DFT results

LiCaCoF6 [C2/c, No. 15] was studied in HSE06, where its calculated least direct gap equals 4.09 eV.
An O interstitial (O_i) in gamma-C2S (at the chemical potential limit most favorable to the defect) was studied in r2SCAN with HSE06 band edges, where its formation energy with Fermi level at valence band top (charge +1) equals 1.33 eV, its formation energy with Fermi level at valence band top (charge 0) equals 2.30 eV, its formation energy with Fermi level at valence band top (charge -1) equals 4.90 eV and its formation energy with Fermi level at valence band top (charge -2) equals 8.26 eV.
Within r2SCAN+rVV10, amorphous Sb20Te80 (remark: a learned potential made the glass; this method failed its lab check; its conductivities tend to be low) is found to have a Allen-Feldman thermal conductivity at 300 K of 0.162 W/(m K) and a thermal diffusivity at 300 K of 0.143 mm²/s.
orthorhombic Pd3S(001) grown on monoclinic LaNbO4(110) was studied in r2SCAN+rVV10, where its shortest distance across equals 2.16 Å and its interface dipole equals 1.65 eV.
rubidium vanadyl phosphate [P212121, No. 19] (at T = 600 K) was studied in r2SCAN+U, where its frequency below which heat is carried in 100 nm grains (50%) equals 43 cm-1.
Within PBEsol, Pd2GaAl2 [P-3m1, No. 164] is found to have a volume of 15.8 Å³ per atom.
ordered Hf0.25Ti0.75B2 [P6/mmm, No. 191] was studied in r2SCAN, where its shear modulus equals 261.6 GPa and its Young's modulus equals 587 GPa.
Sc3Ni3Si [C2/m, No. 12] was studied in r2SCAN, where its interband ε2 (3 eV) equals 12 and its interband ε2 (5 eV) equals 6.3.
MgCuSn [F-43m, No. 216] was studied in r2SCAN (remark: metallic, and in good metals electrons carry most of the heat), where its electronic thermal conductivity by Wiedemann Franz at 300 K equals 130 W/(m K), its bulk over shear modulus equals 1.87, its longitudinal sound speed equals 4.65 km/s, its transverse sound speed equals 2.60 km/s, its mean sound speed equals 2.89 km/s, its Debye temperature equals 319 K and its minimum lattice thermal conductivity equals 0.75 W/(m K).
IrPd2Zn4 [I4/mmm, No. 139] was studied in r2SCAN, where its bulk modulus equals 153 GPa.
Within r2SCAN, CaScIrO6 [P-31c, No. 163] (remark: without LO-TO splitting) is found to have a top optical phonon of 735 cm⁻¹.
TiZr2C2 [Immm] was studied in PBEsol, where its elastic Debye temperature equals 579.2 K.
Within HSE06, RbBiSeTe [R3m] is found to have a volume of 35.5 Å³ per atom.
Within r2SCAN, NaEu2AlP3 [C2/m, No. 12] is found to have a nearest neighbours (P–P) of 2.32 Å, a nearest neighbours (Al–P) of 2.34 Å, a nearest neighbours (Na–P) of 2.65 Å and a nearest neighbours (Eu–P) of 2.96 Å.
In2SnSe [I-42d] was studied in r2SCAN+rVV10, where its bulk modulus equals 43 GPa.
Within r2SCAN+rVV10, ordered MoTe0.5Se1.5 [Pm, No. 6] is found to have a mean Bader charge (Mo) of 0.96 e, a mean Bader charge (Te) of -0.24 e and a mean Bader charge (Se) of -0.56 e.
Within HSE06, Be replacing B (Be_B) in lanthanum borogermanate [P31, No. 144] (remark: further charges may be stable) is found to have a transition level above valence band (+1/-1) of 1.06 eV and a transition level below conduction band (+1/-1) of 5.03 eV.
Fd-3m LaMg2(100) on P4mm BaTiO3(100) was studied in r2SCAN+rVV10 (remark: this method failed a lab check: work of separation), where its work of separation equals 2.38 J/m².
Within r2SCAN, Ba2AuIn3 [Cm, No. 8] is found to have a volume of 31.1 Å³ per atom.
The (001) surface of ordered Ge0.3125Si0.6875 [P1, No. 1] (a half layer of Ge termination above Si, Ge and Si, from the bulk band edges) was studied in r2SCAN, where its surface ionization energy equals 4.95 eV.
Within GLLB-SC, pentafluorophenylsilver [Cmcm, No. 63] (+3.38% [001]/[100] shear strain) is found to have a mean electron mass of 1.66 electron masses.
Within r2SCAN, the (210) surface of Y3NbO7 [P-1, No. 2] (2 O termination above O, O, 2 O and O) is found to have a filled surface states above valence top of 0.43 eV and a tensile surface stress averaged over directions of 3.4 N/m.
beryllium diphosphide [C2/c, No. 15] was studied in HSE06 + spin-orbit coupling, where its undoped Seebeck coefficient (best conducting, 900 K) equals 30 μV/K, its undoped Seebeck coefficient (second, 900 K) equals 86 μV/K and its undoped Seebeck coefficient (third, 900 K) equals -20 μV/K.
Sr3VSi2O8 [P-3m1, No. 164] was studied in HSE06, where its calculated least direct gap equals 3.75 eV.